Computed values

## KS (dipotassium disulfide) in P6̄m2
PET-MAD-S 1.6 (machine-learned potential) results
conventional cell volume: 121.3 Å³
number of atoms in the cell: 4